r2SCAN+U+rVV10 shifted to the HSE06 gap predicts that RbMnBrCl2 (No. 166) has a refractive index at 589 nm (across c) of 1.78 and a refractive index at 589 nm (along c) of 1.80.
r2SCAN shifted to the HSE06 gap predicts that Ca4YO(BO3)3 (No. 8) has a refractive index at 589 nm (at 19° from c) of 1.71, a refractive index at 589 nm (along b) of 1.73 and a refractive index at 589 nm (at 30° from a) of 1.74. As measured, Ca4YO(BO3)3 (Cm) has a refractive index of 1.7256 (single crystal, at 1061 nm, greatest principal value, Nd-doped).
r2SCAN+rVV10 shifted to the HSE06 gap gives Ca4BiNTe (No. 63) a refractive index at 589 nm (along a) of 3.21, a refractive index at 589 nm (along b) of 3.06 and a refractive index at 589 nm (along c) of 3.24.
r2SCAN+rVV10 shifted to the HSE06 gap predicts that Cs3DyEr2Te6 (C2/m) has a refractive index at 589 nm (perpendicular to the ab plane) of 2.61, a refractive index at 589 nm (along a) of 2.80 and a refractive index at 589 nm (along b) of 2.80.
r2SCAN shifted to the HSE06 gap predicts that Na2SnO3 (No. 15) has a refractive index at 589 nm (perpendicular to the ab plane) of 1.77, a refractive index at 589 nm (along a) of 1.81 and a refractive index at 589 nm (along b) of 1.81.
r2SCAN+U+rVV10 shifted to the HSE06 gap predicts that MnMo2F12 (No. 2) has a refractive index at 589 nm (at 43° from c) of 1.70, a refractive index at 589 nm (at 16° from b) of 1.73 and a refractive index at 589 nm (at 43° from a) of 1.85.
r2SCAN shifted to the HSE06 gap predicts that Au2P7 (No. 12) has a refractive index at 589 nm (at 42° from a) of 4.32, a refractive index at 589 nm (along b) of 4.45 and a refractive index at 589 nm (at 24° from c) of 4.67.
r2SCAN+rVV10 shifted to the HSE06 gap gives CsYCd2Br8 (No. 12) a refractive index at 589 nm (along b) of 1.85, a refractive index at 589 nm (at 23° from a) of 1.87 and a refractive index at 589 nm (at 12° from c) of 1.91.
r2SCAN+rVV10 shifted to the HSE06 gap gives Fr4O5Te (No. 79) a refractive index at 589 nm (across c) of 1.90 and a refractive index at 589 nm (along c) of 1.83.
r2SCAN+rVV10 shifted to the HSE06 gap gives Cs3Ba2NpS6 (No. 12) a refractive index at 589 nm (along b) of 2.35.
r2SCAN shifted to the HSE06 gap gives KCuSe (No. 194) a refractive index at 589 nm (across c) of 2.72 and a refractive index at 589 nm (along c) of 2.10.
r2SCAN+rVV10 shifted to the HSE06 gap predicts that In3(BF4)F2 (No. 63) has a refractive index at 589 nm (along a) of 2.14, a refractive index at 589 nm (along b) of 1.87 and a refractive index at 589 nm (along c) of 2.32.
r2SCAN shifted to the HSE06 gap gives Cu3(PO4)2 (P21/c) a refractive index at 589 nm (at 28° from c) of 1.89, a refractive index at 589 nm (along b) of 1.92 and a refractive index at 589 nm (at 49° from a) of 1.95.
r2SCAN shifted to the HSE06 gap gives Cs2AuF4 (No. 123) a refractive index at 589 nm (across c) of 1.58 and a refractive index at 589 nm (along c) of 1.53.
r2SCAN+rVV10 shifted to the HSE06 gap predicts that ordered NaSn0.5Si0.5S2 (No. 31) has a refractive index at 589 nm (along a) of 2.85, a refractive index at 589 nm (along b) of 2.30 and a refractive index at 589 nm (along c) of 2.42.
r2SCAN shifted to the HSE06 gap predicts that AuVSe2 (No. 194) has a refractive index at 589 nm (across c) of 2.67 and a refractive index at 589 nm (along c) of 3.60.
r2SCAN shifted to the HSE06 gap+SOC gives Tl2UO2S2 (No. 12) a refractive index at 589 nm (at 57° from c) of 2.67, a refractive index at 589 nm (at 27° from a) of 2.94 and a refractive index at 589 nm (along b) of 3.05.
r2SCAN+U+rVV10 shifted to the HSE06 gap predicts that CsCoMnCl6 (No. 5) has a refractive index at 589 nm (at 16° from c) of 1.89, a refractive index at 589 nm (at 18° from a) of 2.19 and a refractive index at 589 nm (along b) of 2.34.
r2SCAN shifted to the HSE06 gap gives Pr3WO6(BO3) (No. 173) a refractive index at 589 nm (across c) of 2.04 and a refractive index at 589 nm (along c) of 2.08.
r2SCAN shifted to the HSE06 gap+SOC gives Na2BiAsTe4 (P2/m) a refractive index at 589 nm (nearly perpendicular to the ab plane) of 4.76, a refractive index at 589 nm (along b) of 5.30 and a refractive index at 589 nm (at 8° from a) of 5.44.
r2SCAN+rVV10 shifted to the HSE06 gap predicts that K2MnNp2Se6 (No. 12) has a refractive index at 589 nm (along b) of 2.35, a refractive index at 589 nm (perpendicular to the ab plane) of 2.29 and a refractive index at 589 nm (along a) of 3.08.
r2SCAN shifted to the HSE06 gap gives ZnAl2(SeO3)4 (No. 7) a refractive index at 589 nm (along b) of 1.84, a refractive index at 589 nm (at 24° from c) of 1.85 and a refractive index at 589 nm (at 23° from a) of 1.88.
r2SCAN+rVV10 shifted to the HSE06 gap predicts that Ca3Bi2Te6 (No. 166) has a refractive index at 589 nm (across c) of 4.76 and a refractive index at 589 nm (along c) of 4.05.
r2SCAN+U shifted to the HSE06 gap gives Tl2InUI6 (No. 146) a refractive index at 589 nm (across c) of 2.26 and a refractive index at 589 nm (along c) of 2.23.